formula & symmetry & system & theory & lowest zone-center optical phonon frequency (negative if imaginary) [1/cm] \\
\hline
Cu3Sn & P63/mmc & -1.5% biaxial strain in the (11-20) plane & HSE06 & 83.54 \\
C$_7$H$_{10}$O$_5$ & P2$_1$ & at a pressure of 2 GPa & rVV10 & 61.17 \\